DFT results

InGaTe2 (I222) was studied in RPBE, where its volume of the conventional unit cell (16 atoms) equals 532.0 Å³.

Be2LaP2 (I4/mmm) was studied in r²SCAN, where its volume of the conventional unit cell equals 160.9 Å³ and its number of formula units Z equals 2.